Computed values

rigid-ion Morse (force field) run on orthorhombic SnSiO₄ [Cmmm, No. 65] finished: cell volume = 121.0 Å³, number of atoms in the cell = 12